Computed values

DFT-r2SCAN predicts that LaPt2In in P63/mmc has a L* value of 73, a CIELAB a* of 6, a colour coordinate b* of 2 and a chroma in the CIE L*a*b* colour space of 7.
DFT-r2SCAN predicts that Sc2Ir3Si in P63/mmc, No. 194 has a L* value of 77, a CIELAB a* of 5, a colour coordinate b* of -3 and a chroma in the CIE L*a*b* colour space of 5.
DFT-r2SCAN predicts that Mg2NiZn2 in Ibam, No. 72 has a L* value of 87, a CIELAB a* of 1, a colour coordinate b* of 3 and a chroma in the CIE L*a*b* colour space of 3.
DFT-r2SCAN predicts that TmHg3 in P63/mmc, No. 194 has a L* value of 86, a CIELAB a* of 3, a colour coordinate b* of 5 and a chroma in the CIE L*a*b* colour space of 6.
DFT-r2SCAN gives Au9Ga2Bi in P6/mmm, No. 191 a L* value of 87, a CIELAB a* of 2, a colour coordinate b* of 5 and a chroma in the CIE L*a*b* colour space of 5.
r²SCAN+rVV10 predicts that Sr4Pd3Bi8 in P-4m2, No. 115 has a L* value of 81, a CIELAB a* of -3, a colour coordinate b* of 23 and a chroma in the CIE L*a*b* colour space of 23.
DFT-r2SCAN predicts that La2AgAl4Si3 in P-4m2, No. 115 has a L* value of 81, a CIELAB a* of 1, a colour coordinate b* of 3 and a chroma in the CIE L*a*b* colour space of 3.
r²SCAN+rVV10 gives In2SnBi in Pmmn, No. 59 a L* value of 92, a CIELAB a* of 0.00, a colour coordinate b* of -2 and a chroma in the CIE L*a*b* colour space of 2.
DFT-r2SCAN gives BiCoS2 in R-3m, No. 166 a L* value of 76, a CIELAB a* of 3, a colour coordinate b* of -5 and a chroma in the CIE L*a*b* colour space of 6.
DFT-r2SCAN predicts that ZrTa4Nb in P-3m1, No. 164 has a L* value of 71, a CIELAB a* of 19, a colour coordinate b* of 0.00 and a chroma in the CIE L*a*b* colour space of 19.
DFT-r2SCAN gives Rh2RuIrSe8 in P2/m, No. 10 a L* value of 73, a CIELAB a* of -2, a colour coordinate b* of -3 and a chroma in the CIE L*a*b* colour space of 4.
DFT-r2SCAN predicts that TbHg3 in P63/mmc has a L* value of 84, a CIELAB a* of 4, a colour coordinate b* of 5 and a chroma in the CIE L*a*b* colour space of 6.
DFT-r2SCAN predicts that Ca4Ag3Al in Pmm2, No. 25 has a L* value of 86, a CIELAB a* of -2, a colour coordinate b* of 4 and a chroma in the CIE L*a*b* colour space of 5.
DFT-r2SCAN gives Ag2Au4Ga in Cmmm a L* value of 85, a CIELAB a* of -2, a colour coordinate b* of 4 and a chroma in the CIE L*a*b* colour space of 5.
DFT-r2SCAN gives NiRuRh in Imm2, No. 44 a L* value of 91, a CIELAB a* of 0.00, a colour coordinate b* of 2 and a chroma in the CIE L*a*b* colour space of 2.
DFT-r2SCAN predicts that HfTi2GaC in P4/mmm, No. 123 has a L* value of 76, a CIELAB a* of -2, a colour coordinate b* of -5 and a chroma in the CIE L*a*b* colour space of 6.
DFT-r2SCAN gives BaAg4In6 in P-6m2, No. 187 a L* value of 89, a CIELAB a* of -1, a colour coordinate b* of 2 and a chroma in the CIE L*a*b* colour space of 2.
DFT-r2SCAN predicts that AuAs4 in P21/c, No. 14 has a L* value of 72, a CIELAB a* of 1, a colour coordinate b* of -1 and a chroma in the CIE L*a*b* colour space of 2.
DFT-r2SCAN predicts that Sc4HfRu in P4/mmm has a L* value of 73, a CIELAB a* of 5, a colour coordinate b* of 0.00 and a chroma in the CIE L*a*b* colour space of 5.
DFT-r2SCAN predicts that Mg4RhPtSi2 in P-6m2, No. 187 has a L* value of 75, a CIELAB a* of -1, a colour coordinate b* of 2 and a chroma in the CIE L*a*b* colour space of 2.
DFT-r2SCAN gives LiPd2Tl in I4/mmm, No. 139 a L* value of 82, a CIELAB a* of 0.00, a colour coordinate b* of 10 and a chroma in the CIE L*a*b* colour space of 10.
DFT-r2SCAN predicts that Zr4Ni2S in C2/m, No. 12 has a L* value of 77, a CIELAB a* of 1, a colour coordinate b* of 5 and a chroma in the CIE L*a*b* colour space of 5.
DFT-r2SCAN gives ScCuAu4Al2 in R-3m, No. 166 a L* value of 80, a CIELAB a* of 2, a colour coordinate b* of 2 and a chroma in the CIE L*a*b* colour space of 3.
r²SCAN+rVV10 predicts that Y2ScZrBi4 in P2/m, No. 10 has a L* value of 72, a CIELAB a* of 1, a colour coordinate b* of 2 and a chroma in the CIE L*a*b* colour space of 2.